First-principles data

## In3GaTe4 (space group Pmmm), -2.4% uniaxial strain along [010], other dimensions held
r²SCAN results
density of states within about 0.2 eV of the Fermi level: 0.408 states/eV per atom
energy relative to the unstrained cell: 4.975 meV/atom
uniaxial stress, positive in tension: -2.397 GPa

## MoS<sub>2</sub> (space group R-3m), on the lattice of NbS2
rVV10 results
density of states within about 0.2 eV of the Fermi level: 0.513 states/eV per atom
mean Fermi velocity: 2.887 10⁵ m/s
shear modulus (Hill average): 22.20 GPa
Young's modulus (Hill average): 52.75 GPa
elastic constant C11: 112.0 GPa
elastic constant C12: -0.63 GPa
experimental value: unstrained MoS2 (phase not stated): Young's modulus = 270 GPa (single and few-layer)

## IrPdO<sub>4</sub> (space group Cmmm), +1.5% biaxial strain in the (001) plane
MS2 results
density of states within about 0.2 eV of the Fermi level: 0.347 states/eV per atom
spin polarisation near the Fermi level: -7.14 %
largest spin moment on one atom: 0.596 μB

## TaWMo2As4 (space group Pmm2), on the lattice of TaWMo2P4
MS-PBEl results
density of states within about 0.2 eV of the Fermi level: 0.436 states/eV per atom